Computed values

| Compound | Symmetry | System | Functional | Remark | Result |
|---|---|---|---|---|---|
| MoO$_{2}$ (010) [P2$_{1}$/c] covered by ScPd$_{3}$ (111) [Pm$\bar{3}$m] | - | - | r2SCAN+rVV10 | - | separation work 2.20 J/m^2; shortest interatomic distance across the interface 2.09 angstrom; junction contact potential -1.62 eV |
| ScInS3 | P21/m | at 300 K | r2SCAN+rVV10 | - | median speed of the phonons responsible for heat conduction along the hardest heat-flow direction 1.3 km s⁻¹; median phonon scattering time for heat-carrying modes in the direction of poorest heat conduction 13 ps |
| Te2As2S | - | sheet, two layers, parallel, Te over Te | r2SCAN+D3(BJ) | - | conduction band minimum below the vacuum level 3.92 eV |
| In$_{2}$O$_{3}$ | - | N$_{i}$ migration, bixbyite, q=+3 | HSE06 hybrid DFT | this method missed its lab check | migration energy barrier for 3D percolation 1.01 eV |
| TiCu$_{3}$O$_{4}$ | P2$_{1}$/c | - | r2SCAN+U | - | net magnetization 0.00 Bohr magnetons per atom |
| Ti$_{6}$BiPb$_{17}$O$_{36}$ | Cm | - | r2SCAN+rVV10, without spin-orbit coupling, over all directions | - | electron effective mass 4.36 m₀ |
| SrS3 | P-421m | Cl on S's site, site 4e at 0.18 0.68 0.47, in the growth that favours it most | r2SCAN with HSE06 band edges | - | midgap formation energy 1.17 eV |
| AuLa$_{6}$Si$_{2}$ | Immm | - | r2SCAN meta-GGA | - | net spin magnetic moment including spin–orbit interaction 0.49 μB per formula unit |
| (112) Ag$_{2}$Li$_{3}$NaSb$_{2}$ surface | P$\bar{4}$m2 | - | r2SCAN+rVV10 | - | surface formation energy 0.63 J/m^2 |
| AgCuCs$_{4}$As$_{2}$ | C2/m | - | HSE06 hybrid DFT | - | calculated E$_{g}$^dir 1.72 eV; bandgap calculated with spin–orbit coupling (SOC) 1.62 eV |
| Ga$_{6}$InAg$_{2}$ | C2/m | - | r2SCAN meta-GGA | - | ΔE$_{f}$ 0.08 eV atom⁻¹ |
| V$_{5}$RbS$_{8}$ | Cm | at 300 K | r2SCAN meta-GGA | - | median speed of the phonons responsible for heat conduction along the hardest heat-flow direction 2.3 km s⁻¹; median phonon scattering time for heat-carrying modes in the direction of poorest heat conduction 20 ps |
| Ag$_{6}$Pd$_{2}$Mg | C2/m | - | r2SCAN meta-GGA | - | magnitude of the Pd quadrupole coupling constant 45.0 MHz; highest NQR transition frequency for Pd 13.5 MHz |
| InSc$_{2}$La$_{8}$ | C2/m | - | r2SCAN meta-GGA | - | G 18.9 GPa; elastic modulus 46.9 GPa; transverse contraction ratio 0.24; ρ$_{calc}$ 5.93 g/cm³; bulk modulus of elasticity 29.9 GPa; universal anisotropy 0.77 |
| amorphous phosphorus-tellurium-selenium (5 at.% P, 60 at.% Te and 35 at.% Se) | - | - | r2SCAN with HSE06's shift | a learned potential made the glass | index of refraction at 1550 nm 4.395 |
| Ga2AlSb3 | I-4m2 | - | r2SCAN+rVV10 and r2SCAN | - | mean LO phonon frequency ω$_{LO}$ 31 meV |
| perovskite InLaO$_{3}$ | - | cobalt incorporated on the indium sublattice | r2SCAN with HSE06 band edges | - | (2+/3+) thermodynamic transition level above the valence band edge 0.28 eV; (2+/3+) thermodynamic transition level below the conduction band edge 4.02 eV; (+/2+) thermodynamic transition level below the conduction band edge 3.61 eV; (0/+) thermodynamic transition level above the valence band edge 1.50 eV; (0/+) thermodynamic transition level below the conduction band edge 2.81 eV |
| TaFrBr$_{6}$ | C2/c | - | r2SCAN+rVV10 | - | electron effective mass at 3° from the normal to the ab plane 2.3 m₀; m$_{e}$* along b 2.6 m₀; electron effective mass at 3° from the a axis 3.0 m₀ |
| SnSrK$_{2}$Br$_{6}$ | R3 | neutral interstitial potassium, 30-atom cell | r2SCAN+D3(BJ) | - | cell spin magnetic moment 1 μB; largest atomic spin magnetic moment 0.394 μB |
| (0001) Co$_{3}$Fe$_{4}$ surface | R$\bar{3}$m | 5.7 Å film | HSEsol | doubtful | spin polarisation near the Fermi level -20.71 % |
| Pt$_{9}$ZrSc$_{2}$ | P4/mmm | - | r2SCAN meta-GGA | - | real permittivity ε′ at 633 nm 21; ε$_{2}$ at 633 nm 35 |
| MgVF4 | Cmmm | - | r2SCAN+U | - | G 41.0 GPa; elastic modulus 109 GPa; transverse contraction ratio 0.33; ρ$_{calc}$ 3.58 g/cm³; bulk modulus of elasticity 106 GPa; universal anisotropy 2.8 |
| HgMg$_{3}$S$_{4}$ | P$\bar{4}$3m | nitrogen incorporated on the sulfur sublattice | r2SCAN with HSE06 band edges | - | (+/3+) thermodynamic transition level above the valence band edge 0.60 eV; (+/3+) thermodynamic transition level below the conduction band edge 2.38 eV; (-/+) thermodynamic transition level above the valence band edge 0.96 eV; (-/+) thermodynamic transition level below the conduction band edge 2.02 eV |
| a-Sn$_{14.1}$Ga$_{11.9}$In$_{11.2}$O$_{62.8}$ | - | - | r2SCAN meta-GGA | a learned potential made the glass | static relative permittivity ε$_{r}$ 13.541 |
| PdNa$_{2}$O$_{2}$ | Immm | nitrogen incorporated on the oxygen sublattice, in the growth that favours it most | r2SCAN with HSE06 band edges | - | midgap formation energy 2.30 eV |
| MnMg$_{3}$Te$_{4}$ | P$\bar{3}$m1 | - | r2SCAN+rVV10 | - | ρ$_{calc}$ 5.16 g/cm³; ΔE vs. competing phases 33 meV per atom; cohesive energy of the solid 3.25 eV atom⁻¹ |
| Sc$_{2}$CaO$_{4}$ | Cmcm | - | OFR2 | doubtful: it includes the strain energy of another functional's geometry | ΔE$_{f}$ -3.50 eV atom⁻¹ |
| InHgAt$_{4}$ | I$\bar{4}$ | - | DFT-LDA | without LO-TO splitting | highest optical phonon frequency at Γ 118 cm^-1 |
| Cu$_{2}$MnSc$_{3}$ | P4/mmm | - | r2SCAN meta-GGA | - | largest on-site spin moment (sphere-integrated) 3.94 μB |
| monoclinic Hg₆SeSTe₄ | C2 | - | HSE06 hybrid DFT | - | calculated direct band gap 1.544 eV |
| Cu$_{3}$SeS$_{2}$ | Cmcm | - | r2SCAN meta-GGA | - | real permittivity ε′ at 633 nm 5.5; ε$_{2}$ at 633 nm 1.9 |
| SnNbTiC | P6$_{3}$mc | - | HSE06 hybrid DFT | - | atomic volume 15.0 Å³/atom |